First-principles data

| Crystal | Space group | Case | Method | Result | measured |
|---|---|---|---|---|---|
| B2 RhAl | Pm-3m | - | PBEsol | linear CTE α_avg (300 K) 8.628 10⁻⁶/K; thermodynamic Grüneisen parameter γ_th at 300 K 1.948; Cp (300 K) 45.42 J/(mol K); absolute entropy at 298.15 K 49.82 J/(mol K) | - |
| LiBiSb2 | P4/mmm | - | PBEsol, harmonic | PBEsol first phonon gap edge ratio (upper/lower, 1 if gapless) 1.93; zero-point vibrational energy calculated with PBEsol 21.9 meV per atom; vibrational contribution to the entropy at T = 298 K from DFT-PBEsol 181.6 J/(mol K) | - |
| ZrNbSi | I4/mmm | - | PET-OMAD, quasi-harmonic to first order, at constant pressure (on a structure that the potential relaxed and DFT didn't) | heat capacity at constant pressure at 300 K by a learned potential 68.4 J/(mol K) | - |
| palladinite (PdO) | - | - | PET-OMAD-S (machine-learned potential) | softest optical mode frequency at q = 0 (negative if unstable) 157.3 cm-1; linear CTE α_avg (300 K) 5.683 10⁻⁶/K; linear thermal expansivity normal to the c-axis at 300 K 5.342 10⁻⁶/K; linear thermal expansion coefficient parallel to the c axis at 300 K 6.363 10⁻⁶/K; thermodynamic Grüneisen parameter γ_th at 300 K 1.014; Cp (300 K) 38.92 J/(mol K) | linear thermal expansion coefficient = 6.7 10⁻⁶/K (tetragonal, along a, 293 to 1023 K), linear thermal expansion coefficient = 7.7 10⁻⁶/K (tetragonal, along c, 293 to 1023 K), heat capacity = 31.4 J/(mol K) (298 K) |
| BaCd2Tl2 | I4/mmm | element: Ba | PET-MAD, harmonic (on a structure that the potential relaxed and DFT didn't) | upper-to-lower edge frequency ratio of the lowest phonon band gap (machine-learning potential, 1 if no gap) 1; zero-point vibrational energy (ZPVE) from a machine-learning interatomic potential 13.7 meV per atom; vibrational entropy at 298 K from a machine-learning potential 266.5 J/(mol K); lattice specific heat C_v at 298 K (harmonic phonons, ML potential) 123.0 J/(mol K); MLIP-predicted mean barium phonon frequency 66 cm-1; single-axis rms vibrational amplitude of barium at 298 K with a machine learning interatomic potential 0.125 Å | - |
| As2 Fe4 Zr1 | P4₂/mnm, no. 136 | - | a learned potential, quasi-harmonic to first order, at constant pressure, on a structure that the potential relaxed and DFT didn't | heat capacity at constant pressure at 300 K by a learned potential 165.2 J/(mol K) | - |
| In2PAs | P-4m2 | - | PBEsol | softest optical mode frequency at q = 0 (negative if unstable) 55.46 cm-1; linear CTE α_avg (300 K) 4.632 10⁻⁶/K; thermodynamic Grüneisen parameter γ_th at 300 K 0.590; Cp (300 K) 93.12 J/(mol K); absolute entropy at 298.15 K 143.00 J/(mol K) | - |
| CaAl2Si2-type BaMg2As2 | P-3m1 | - | PBEsol | absolute entropy at 298.15 K 171.95 J/(mol K) | - |
| O1 Sc4 Se5 | C2/m, no. 12 | element: O | a learned potential, harmonic, on a structure that the potential relaxed and DFT didn't | upper-to-lower edge frequency ratio of the lowest phonon band gap (machine-learning potential, 1 if no gap) 1.18; zero-point vibrational energy (ZPVE) from a machine-learning interatomic potential 36.1 meV per atom; vibrational entropy at 298 K from a machine-learning potential 322 J/(mol K); MLIP-predicted mean oxygen phonon frequency 345 cm-1; single-axis rms vibrational amplitude of oxygen at 298 K with a machine learning interatomic potential 0.137 Å | - |
| Rh2 Sr1 | Fd3̄m, no. 227 | - | PET-OMAD-S (machine-learned potential) | softest optical mode frequency at q = 0 (negative if unstable) 70.97 cm-1; linear CTE α_avg (300 K) 12.05 10⁻⁶/K; thermodynamic Grüneisen parameter γ_th at 300 K 2.079; Cp (300 K) 74.22 J/(mol K); absolute entropy at 298.15 K 121.68 J/(mol K) | - |
| B4 Mo1 Sc1 | Pbam, no. 55 | - | a learned potential, quasi-harmonic to first order, at constant pressure, on a structure that the potential relaxed and DFT didn't | heat capacity at constant pressure at 300 K by a learned potential 96.0 J/(mol K) | - |
| Yb2Y2Sb3 | I213 | - | a learned potential, quasi-harmonic to first order, at constant pressure, on a structure that the potential relaxed and DFT didn't | heat capacity at constant pressure at 300 K by a learned potential 173.6 J/(mol K) | - |
| Ge1 La1 Ni1 | P6₃/mmc, no. 194 | - | PBEsol, harmonic, at constant volume | constant-volume heat capacity at 298 K (PBEsol, harmonic approximation) 72.0 J/(mol K) | - |
| BaSr2Hg3 | P-3m1 | - | PBEsol | linear CTE α_avg (300 K) 23.15 10⁻⁶/K; thermodynamic Grüneisen parameter γ_th at 300 K 1.643; Cp (300 K) 156.18 J/(mol K); absolute entropy at 298.15 K 338.82 J/(mol K) | - |
| L21-TiNi₂Al | - | - | PET-OMAD-S (machine-learned potential) | softest optical mode frequency at q = 0 (negative if unstable) 114.6 cm-1; linear CTE α_avg (300 K) 12.73 10⁻⁶/K; thermodynamic Grüneisen parameter γ_th at 300 K 2.040; Cp (300 K) 93.56 J/(mol K); absolute entropy at 298.15 K 119.32 J/(mol K) | - |
| Be1 Hf8 Pd7 Sn8 | F4̄3m, no. 216 | element: Sn | r2SCAN, harmonic, at constant volume | r2SCAN harmonic phonon heat capacity at 298 K 571 J/(mol K) | - |